Simulation summary

PBEsol gives AgLi2AsSeS3 (Cm, No. 8) an energy of formation of -0.55 eV per atom.
r2SCAN gives Ni5Cu3Be4ZnAl (P4mm) an energy of formation of -0.34 eV per atom.
r2SCAN+rVV10 gives (NH4)2Zn(H2P2O7)2·2H2O (P-1, No. 2) an energy of formation of -1.49 eV per atom.
HSE06 predicts that ordered CaMgSi0.5Ge0.5 (Cm, No. 8) has an energy of formation of -0.54 eV per atom.